DFT results

## Ti3FeCo2 (P4/mmm, No. 123)
r2SCAN results
remark: doubtful
volume of the conventional unit cell (Z = 1): 79.83 Å³
volume per atom: 13.31 Å³